Computed values

r²SCAN predicts that Cu6AsSe2 (C2/c) has an energy above the convex hull of 70 meV atom⁻¹, a cohesive energy (E_coh) of 3.52 eV/atom, a N(E_F) of 0.43 per eV per atom, a γ_bare of 9.09 mJ/(mol K²) and a volumetric mass density of 7.08 g/cm³. r²SCAN predicts that Hf5Ga3B (P63/mcm) has an energy above the convex hull of 9 meV atom⁻¹, a cohesive energy (E_coh) of 5.78 eV/atom, a N(E_F) of 0.53 per eV per atom, a γ_bare of 11.16 mJ/(mol K²), a volumetric mass density of 11.6 g/cm³ and a ΔH_f (incl. SOC) of -0.614 eV/atom. r²SCAN predicts that MgIr6Si4 (P-6m2) has an energy above the convex hull of 9 meV atom⁻¹, a cohesive energy (E_coh) of 6.42 eV/atom, a N(E_F) of 0.28 per eV per atom, a γ_bare of 7.2 mJ/(mol K²), a volumetric mass density of 13.56 g/cm³ and a ΔH_f (incl. SOC) of -0.657 eV/atom. r2SCAN, harmonic, at constant volume predicts that AgZn2InS4 (I-42m) has a harmonic phonon specific heat C_ph at 298 K using the r2SCAN functional of 182.4 J/(mol K). PBEsol+DMFT predicts that TiGeSe (P4/nmm) has a Sommerfeld coefficient γ of 1.494 mJ/(mol K²). r²SCAN gives CaCo2Ga3 (Cmcm) a constant-volume heat capacity at 50 K of 38.4 J/(mol K), a constant-volume heat capacity at 100 K of 93.6 J/(mol K), a constant-volume heat capacity at 200 K of 130.8 J/(mol K), a constant-volume heat capacity at 298 K of 140.4 J/(mol K), a constant-volume heat capacity at 600 K of 147.6 J/(mol K) and a constant-volume heat capacity at 1000 K of 148.8 J/(mol K). PBEsol gives InGaV2O8 (C2/m) an average ε_∞ of 4.297, a mean coefficient of linear thermal expansion at T = 300 K of 5.562 ppm/°C, a mode-averaged Grüneisen parameter at T = 300 K of 0.589, an isobaric heat capacity at 300 K of 220.7 J/(mol K), a S at 298.15 K of 221.4 J/(mol K) and a long-wavelength index of refraction (isotropic average) of 2.073. PBEsol+DMFT gives Ti2C (Pbcn) a Sommerfeld coefficient γ of 5.703 mJ/(mol K²). r²SCAN predicts that NdIr3 (R-3m) (remark: 4f levels left out) has an energy above the convex hull of 0.0 meV atom⁻¹, a N(E_F) of 0.84 per eV per atom, a γ_bare of 7.88 mJ/(mol K²), a volumetric mass density of 16.47 g/cm³ and a ΔH_f (incl. SOC) of -0.603 eV/atom. PBEsol+DMFT gives Sr3RuO5 (Immm) a Sommerfeld coefficient γ of 50.229 mJ/(mol K²). r²SCAN gives Cs2SrZn3F12 (R-3m) an energy above the convex hull of 25 meV atom⁻¹, a cohesive energy (E_coh) of 3.72 eV/atom, a N(E_F) of 0.25 per eV per atom, a γ_bare of 10.6 mJ/(mol K²) and a volumetric mass density of 4.44 g/cm³. r²SCAN gives Mg2AuGa2 (C2/m) an energy above the convex hull of 22 meV atom⁻¹, a cohesive energy (E_coh) of 2.82 eV/atom, a N(E_F) of 0.29 per eV per atom, a γ_bare of 3.40 mJ/(mol K²), a volumetric mass density of 6.88 g/cm³ and a ΔH_f (incl. SOC) of -0.332 eV/atom.